{"formula": "V6O11F", "sg": "Pm", "xc": "r2SCAN+U shifted to the HSE06 gap", "refractive index (589 nm, 30° from c)": 2.09, "b-axis refractive index at 589 nm": 2.59, "index of refraction at 11° to the a-axis for a wavelength of 589 nm": 2.70}
{"formula": "TlSr3RhO6", "sg": "R-3c", "xc": "r2SCAN shifted to the HSE06 gap", "RI at 589 nm (polarization ⊥ c)": 2.23, "refractive index along the c axis at 589 nm": 2.78}
{"formula": "SrLa4Si3O13", "sg": "P6_3", "xc": "r2SCAN shifted to the HSE06 gap", "RI at 589 nm (polarization ⊥ c)": 1.84, "refractive index along the c axis at 589 nm": 1.83, "observed": "SrLa4Si3O13 (P63/m): refractive index 1.792 (single crystal, in the basal plane, Nd-doped laser crystal), refractive index 1.764 (single crystal, along c, Nd-doped laser crystal)"}
{"formula": "Na2AgOsCl8", "sg": "P2/m", "xc": "r2SCAN+rVV10 shifted to the HSE06 gap", "b-axis refractive index at 589 nm": 1.51, "a-axis refractive index at 589 nm": 1.93, "refractive index n for 589 nm light polarised normal to (001)": 2.33}
{"formula": "Na3Tl3HgCl8", "sg": "R-3m", "xc": "r2SCAN+rVV10 shifted to the HSE06 gap", "RI at 589 nm (polarization ⊥ c)": 1.90, "refractive index along the c axis at 589 nm": 1.95}
{"formula": "Sr2InAlTe5", "sg": "Cmc2_1", "xc": "r2SCAN+rVV10 shifted to the HSE06 gap", "a-axis refractive index at 589 nm": 3.46, "b-axis refractive index at 589 nm": 3.14, "refractive index along the c axis at 589 nm": 2.96}
{"formula": "TlICl4", "sg": "Fddd", "xc": "r2SCAN+rVV10 shifted to the HSE06 gap", "a-axis refractive index at 589 nm": 2.46, "b-axis refractive index at 589 nm": 1.80, "refractive index along the c axis at 589 nm": 2.53}
{"formula": "CsLiOsCl6", "sg": "P312", "xc": "r2SCAN+rVV10 shifted to the HSE06 gap", "RI at 589 nm (polarization ⊥ c)": 1.68, "refractive index along the c axis at 589 nm": 1.86}
{"formula": "C19H10BrCl3O", "sg": "P-1", "xc": "r2SCAN+rVV10 shifted to the HSE06 gap", "index of refraction at 44° to the a-axis for a wavelength of 589 nm": 1.76, "refractive index (589 nm, 45° from c)": 1.94, "refractive index for 589 nm light polarised at an angle of 31° to the b-axis": 2.21}
{"formula": "RaMg2Bi2", "sg": "P-3m1", "xc": "r2SCAN shifted to the HSE06 gap+SOC", "RI at 589 nm (polarization ⊥ c)": 4.10, "refractive index along the c axis at 589 nm": 3.55}
{"formula": "NaInAs", "sg": "C2/m", "xc": "r2SCAN+rVV10 shifted to the HSE06 gap", "refractive index (589 nm, 15° from c)": 3.56, "b-axis refractive index at 589 nm": 3.79, "index of refraction at 27° to the a-axis for a wavelength of 589 nm": 4.09}
{"formula": "ordered Mg0.5Zn0.5TiO3", "sg": "R3", "xc": "r2SCAN shifted to the HSE06 gap", "RI at 589 nm (polarization ⊥ c)": 2.24, "refractive index along the c axis at 589 nm": 2.06}
{"formula": "Tl2HgUBr8", "sg": "P2/m", "xc": "r2SCAN+U shifted to the HSE06 gap", "index of refraction at 38° to the a-axis for a wavelength of 589 nm": 1.90, "b-axis refractive index at 589 nm": 1.96, "refractive index (589 nm, 42° from c)": 2.03}
{"formula": "K2TlScCl6", "sg": "R3", "xc": "r2SCAN+rVV10 shifted to the HSE06 gap", "RI at 589 nm (polarization ⊥ c)": 1.78, "refractive index along the c axis at 589 nm": 1.76}
{"formula": "α-Cu(H2PO2)2", "xc": "r2SCAN+rVV10 shifted to the HSE06 gap", "refractive index (589 nm, 47° from c)": 1.66, "b-axis refractive index at 589 nm": 1.68, "index of refraction at 39° to the a-axis for a wavelength of 589 nm": 1.73}
{"formula": "C18H16Ge", "sg": "C2/c", "xc": "r2SCAN+rVV10 shifted to the HSE06 gap", "b-axis refractive index at 589 nm": 1.81, "refractive index (589 nm, 30° from c)": 1.82, "index of refraction at 58° to the a-axis for a wavelength of 589 nm": 1.99}
{"formula": "Lu2GeI2", "sg": "R-3m", "xc": "r2SCAN+rVV10 shifted to the HSE06 gap", "RI at 589 nm (polarization ⊥ c)": 2.76, "refractive index along the c axis at 589 nm": 3.18}
{"formula": "RbBi", "sg": "P2_1/c", "xc": "r2SCAN+rVV10 shifted to the HSE06 gap", "index of refraction at 27° to the a-axis for a wavelength of 589 nm": 2.88, "refractive index (589 nm, 51° from c)": 3.47, "b-axis refractive index at 589 nm": 3.79}
{"formula": "orthorhombic LiInSe2", "xc": "r2SCAN+rVV10 shifted to the HSE06 gap", "a-axis refractive index at 589 nm": 2.49, "b-axis refractive index at 589 nm": 2.48, "refractive index along the c axis at 589 nm": 2.50, "observed": "refractive index 2.2977 (single crystal, at 1000 nm, least principal value, as-grown crystal, n_X), refractive index 2.2988 (single crystal, at 2000 nm, greatest principal value, as-grown crystal, n_Z)"}
{"formula": "dittmarite-type NH4MnPO4·H2O", "xc": "r2SCAN+U+rVV10 shifted to the HSE06 gap", "a-axis refractive index at 589 nm": 1.62, "b-axis refractive index at 589 nm": 1.60, "refractive index along the c axis at 589 nm": 1.63}
{"formula": "CaTi4O9", "sg": "P4/n", "xc": "r2SCAN shifted to the HSE06 gap", "RI at 589 nm (polarization ⊥ c)": 1.97, "refractive index along the c axis at 589 nm": 2.24}
{"formula": "Bi2SnS4", "sg": "R-3m", "xc": "r2SCAN shifted to the HSE06 gap+SOC", "RI at 589 nm (polarization ⊥ c)": 4.53, "refractive index along the c axis at 589 nm": 4.63}
{"formula": "MgPdPt2O6", "sg": "Cmmm", "xc": "r2SCAN shifted to the HSE06 gap", "a-axis refractive index at 589 nm": 2.83, "b-axis refractive index at 589 nm": 2.87, "refractive index along the c axis at 589 nm": 3.12}
{"formula": "TaMo2O6", "sg": "P4_2nm", "xc": "r2SCAN+U shifted to the HSE06 gap", "RI at 589 nm (polarization ⊥ c)": 1.80, "refractive index along the c axis at 589 nm": 2.55}